First-principles data

Sc on Ga's site next to interstitial Ga in wurtzite GaN (P63mc) was studied in HSE (remark: Sc_Ga–Ga_i(+1) has rearranged away from the named sites; the host may rearrange around Sc_Ga–Ga_i(0)), where its metastable transition level above valence band (+1/0) equals 3.17 eV and its metastable transition level below conduction band (+1/0) equals 0.02 eV.
A Cl–N defect pair (Cl_O–N_O) in monoclinic ZrO2 was studied in PBE0, where its metastable transition level above valence band (+4/+3) equals 1.65 eV.
A C–C defect pair (C_O–C_O) in β-Ga2O3 (C2/m) was studied in r²SCAN (remark: C_O–C_O(+4) may not be converged; the host may rearrange around C_O–C_O(+4)), where its metastable transition level above valence band (+5/+4) equals -0.48 eV and its metastable transition level above valence band (+4/+3) equals 1.18 eV.
An Y–Y defect pair (Y_Hf–Y_Hf) in HfO2 (Pca2_1) was studied in HSE, where its metastable transition level above valence band (0/-1) equals 0.88 eV, its metastable transition level below conduction band (0/-1) equals 5.21 eV, its metastable transition level above valence band (-1/-2) equals 0.74 eV and its metastable transition level below conduction band (-1/-2) equals 5.35 eV.